Simulation summary

Formula, Space group, System, Method, Remark, Result
Ga3 Mn1 Na3 O8, R-3m, -, HSE06, -, largest unsigned sphere-projected magnetic moment among manganese sites 2.71 μB
Ac2 Li1 Mn1 O6, Fm-3m, -, HSE06, -, calculated energy gap for one spin direction 4.88 eV
Cd1 Cu4 S8 Sn2 Zn1, P-42m, "point defect F(S), crystallographic site 4n, (x, y, z) = (0.26, 0.26, 0.14)", r2SCAN with HSE06 band edges, -, ε(1-/1+) − Ev 0.76 eV; Ec − ε(1-/1+) 0.37 eV
Br5 Co1 Cs3, I4/mcm, -, r2SCAN+U+rVV10, -, ⟨V_Bader⟩(Cs) 38.6 Å3; ⟨V_Bader⟩(Co) 13.8 Å3; ⟨V_Bader⟩(Br) 42.0 Å3
Ag2 Au4 Pd5, P-1, -, r2SCAN, -, density of states at the Fermi level 0.33 per eV per atom
Er2 O6 U1, Immm, -, r2SCAN, -, electron effective mass m* 3.50 mₑ
Li1 Rh2 Sn1, Fm-3m, -, r2SCAN, -, density of electronic states g(E) within roughly 0.2 eV on either side of the Fermi level 0.293 states/eV per atom; average vF 7.736 10⁵ m/s
"melt-quenched amorphous O-In (40 at.% In, balance O)", -, "point defect Sb(In), mean over sites, Fermi level at the valence band's top, against rhombohedral Sb and tetragonal In", r2SCAN, the same calculation in HSE06 failed its lab check; a learned potential made the glass, formation energy of the defect with charge +2 -2.22 eV; formation energy of the defect with charge 0 1.56 eV
beta-Si3N4, P63/m, Ge on Si's site next to interstitial H, HSE06, some electrons of Ge_Si–H_i(-3) may be the host's own, defect magnetic moment μ in the q = -3 state 0 μB
Ba2 Bi3 In1, Pnma, -, r2SCAN+rVV10, -, ⟨V_Bader⟩(Ba) 30.3 Å3; ⟨V_Bader⟩(In) 28.0 Å3; ⟨V_Bader⟩(Bi) 44.2 Å3
In1 Rb1 S2, I4/mcm, -, r2SCAN+rVV10, -, rms thermal displacement of Rb atoms parallel to c at 298 K 0.116 Å; root-mean-square displacement of rubidium perpendicular to the c axis at 298 K 0.147 Å; rms thermal displacement of In atoms parallel to c at 298 K 0.089 Å; root-mean-square displacement of indium perpendicular to the c axis at 298 K 0.134 Å; rms thermal displacement of S atoms parallel to c at 298 K 0.106 Å; root-mean-square displacement of sulfur perpendicular to the c axis at 298 K 0.129 Å
K3 Np1 S6 Zr2, C2/m, -, r2SCAN, -, Np 6d contribution to N(EF) in states per eV per Np atom 0.36; Np 5f contribution to N(EF) in states per eV per Np atom 0.099; Zr 4d contribution to N(EF) in states per eV per Zr atom 0.69; S 3p contribution to N(EF) in states per eV per S atom 0.046
Cu3 O4 Ti1(100) surface, P2/m, -, r2SCAN+U, may be polar, surface formation energy 0.82 J/m^2
Ba2PtZn, Amm2, -, r2SCAN, -, unscreened intraband plasma energy 3.07 eV; lowest bare plasma energy over all polarisations 2.52 eV; lowest volume plasmon energy Ep 6.27 eV; plasmonic figure of merit −ε′/ε″ at 633 nm 0.52; solar absorptivity of the opaque material 48 %; visible light transmittance of a 10 nm film 45 %
DyCo(CN)6, P63/mmc, -, HSE06, 4f levels left out, calculated smallest direct gap 6.26 eV
As1 Rh1 S4, C2/m, -, r2SCAN+rVV10, -, energy per unit area required to peel a layer from the bulk 19.9 meV/Å²; E_exfol/atom 68 meV/atom; exfoliation energy from a more stable stacking 20.3 meV/Å²; ionisation energy I of the free-standing layer 6.39 eV